We ran PBEsol on HfZrV2Sn2 [Cmcm] and found that its conventional cell volume is 453.2 Å³ and its number of atoms in the cell is 24.
When YAl3N4 [Pm-3m] is calculated with PBE, the cell volume V is 84.31 Å³ and the number of atoms in the cell is 8.
When Ti2SeS2 [I4/mmm] is calculated with r²SCAN+rVV10, the conventional cell volume is 186.2 Å³, the number of formula units Z is 2 and the volume per atom is 18.62 Å³.
We ran r²SCAN+U on MgNiO2 [P4/mmm] and found that its unit cell volume is 36.72 Å³, its number of formula units Z is 1 and its volume per atom is 9.180 Å³.
We ran HSE06 on BiCu3Se4 [I-42m] and found that its unit cell volume (Z = 2) is 377.0 Å³.
We ran r²SCAN+U on potassium hexafluoromolybdate(III) (K3MoF6) [Fm-3m] and found that its unit cell volume (40 atoms) is 734.4 Å³.
We ran PBEsol on TiNi2Si2 [P4/mbm] and found that its unit cell volume (10 atoms) is 119.7 Å³.
When SiGe7 [Pmm2] is calculated with HSE06, the cell volume V is 180.4 Å³ and the number of formula units Z is 1.